Computed values

Formula	Symmetry	Case	Theory	Remark	Result
Ge4SbSe5	No. 71	-	r2SCAN+rVV10	-	density 5.90 g/cm³; energy above competing phases 139 meV/atom; cohesive energy 3.36 eV/atom; states at Fermi level 0.28 per eV per atom
PdLaCa2Ba	No. 123	-	DFT (r2SCAN)	-	quadrupole coupling size (Ca) 4.89 MHz; highest NQR line (Ca) 1.05 MHz; field gradient Vzz (La) -7.80 ×10²¹ V/m²; field gradient's asymmetry (La) 0.00; quadrupole coupling size (La) 38.9 MHz; highest NQR line (La) 8.33 MHz
VMgBi2O6	No. 14	-	r2SCAN+U	-	Curie temperature 14 K; mean field temperature 18 K; Curie Weiss temperature 18 K; magnon bandwidth 16 meV; spin wave stiffness 43 meV Å²; exchange stiffness 0.14 pJ/m
MoVF6	No. 148	-	OFR2	-	net magnetic moment 0.62 μB/atom
LaAl0.5Lu0.5O3/KTa0.75Nb0.25O3 on KTa0.75Nb0.25O3(001)	-	-	a dielectric-dependent hybrid + spin-orbit coupling	-	calculated first layer's gap 6.486 eV; calculated second layer's gap 3.450 eV
PtMo3Ta4	No. 47	-	DFT (r2SCAN)	-	resistivity times mean free path along worst axis 13.7 ×10⁻¹⁶ Ω m²
C12H14Cl4N2Pt	No. 2	-	r2SCAN+rVV10	-	hole mass (at 16° from a) 16 m_e
ZnSr2SbP	No. 11	-	r2SCAN+rVV10	-	rms displacement at 298 K (Sb, a) 0.114 Å; rms displacement at 298 K (Sb, b) 0.092 Å; rms displacement at 298 K (Sb, c) 0.120 Å; rms displacement at 298 K (P, a) 0.105 Å; rms displacement at 298 K (P, b) 0.098 Å; rms displacement at 298 K (P, c) 0.111 Å
ordered Rb0.4Li0.6I	No. 12	-	r2SCAN+rVV10	-	formation energy -1.51 eV/atom
ZnNiNb	No. 194	-	DFT (r2SCAN)	-	elastic constant (C11) 313 GPa; elastic constant (C12) 123 GPa; elastic constant (C13) 102 GPa; elastic constant (C33) 342 GPa; elastic constant (C44) 60.4 GPa
Sc6N5	No. 12	(10-1) surface, terminated by Sc over Sc4N5	DFT (r2SCAN)	-	work function 2.50 eV
Hf2Al	I4/mcm	(100) surface, 13.5 Å film	r2SCAN+rVV10+SOC	-	work function 3.36 eV
Ag3ScY4	No. 47	-	DFT (r2SCAN)	metallic, and in good metals electrons carry most of the heat	bulk over shear modulus 2.57; longitudinal sound speed 3.93 km/s; transverse sound speed 1.99 km/s; mean sound speed 2.23 km/s; Debye temperature 228 K; minimum lattice thermal conductivity 0.52 W/(m K)
CrCoCuO4	No. 91	-	r2SCAN+U	-	nearest neighbours (Co–O) 1.95 Å; nearest neighbours (Cr–O) 1.97 Å; nearest neighbours (Cu–O) 1.99 Å
glassy O66.67Ti33.33	-	Fe_Ti center	hybrid DFT (HSE06)	this method failed its lab check; a learned potential made the glass	standard deviation over sites of the transition level above valence band (0/-1) 0.14 eV; standard deviation over sites of the transition level above valence band (-1/-2) 0.12 eV
HfPd6Pt	P4/mmm	-	DFT (r2SCAN)	-	states at the Fermi level per eV per atom of its element (Hf 5d) 0.43; states at the Fermi level per eV per atom of its element (Pd 4d) 0.66; states at the Fermi level per eV per atom of its element (Pt 5d) 1.30